## orthorhombic LiSCN [Pnma]
r2SCAN+rVV10 results
C_V at 50 K: 15.6 J/(mol K)
C_V at 100 K: 38.8 J/(mol K)
C_V at 200 K: 62.8 J/(mol K)
C_V at 298 K: 74.4 J/(mol K)
C_V at 600 K: 87.2 J/(mol K)
C_V at 1000 K: 93.6 J/(mol K)

## trigonal NbWAl10 [P312]
PBEsol+DMFT results
electronic heat capacity coefficient: 6.04 mJ/(mol K²)

## monoclinic BaBiO(BO3) [C2/m]
DFT (r2SCAN) results
C_V at 50 K: 39.2 J/(mol K)
C_V at 100 K: 74.2 J/(mol K)
C_V at 200 K: 109.2 J/(mol K)
C_V at 298 K: 128.1 J/(mol K)
C_V at 600 K: 155.4 J/(mol K)
C_V at 1000 K: 166.6 J/(mol K)

## KSrPd4 [F-43m]
DFT (r2SCAN) results
energy above hull (E_hull): 0.0 meV atom⁻¹
cohesive energy (E_coh): 3.58 eV atom⁻¹
DOS at the Fermi level: 0.46 per eV per atom
γ_band: 6.48 mJ/(mol K²)
volumetric mass density: 7.66 g/cm3

## monoclinic Mg13Ir [C2/m]
DFT (r2SCAN) results
energy above hull (E_hull): 6 meV atom⁻¹
cohesive energy (E_coh): 2.21 eV atom⁻¹
DOS at the Fermi level: 0.31 per eV per atom
γ_band: 10.1 mJ/(mol K²)
volumetric mass density: 2.87 g/cm3
formation energy per atom including spin-orbit coupling: -0.109 eV atom⁻¹

## trigonal SrCaCu2P2 [P-3m1]
DFT (r2SCAN) results
energy above hull (E_hull): 1 meV atom⁻¹
cohesive energy (E_coh): 4.05 eV atom⁻¹
DOS at the Fermi level: 0.05 per eV per atom
γ_band: 0.66 mJ/(mol K²)
volumetric mass density: 4.50 g/cm3

## cubic CrAl [Fd-3m]
PBEsol+DMFT results
electronic heat capacity coefficient: 1.296 mJ/(mol K²)

## La12ScMg3 [P4/mmm]
DFT (r2SCAN) results
energy above hull (E_hull): 39 meV atom⁻¹
cohesive energy (E_coh): 3.54 eV atom⁻¹
DOS at the Fermi level: 1.04 per eV per atom
γ_band: 39.2 mJ/(mol K²)
volumetric mass density: 5.39 g/cm3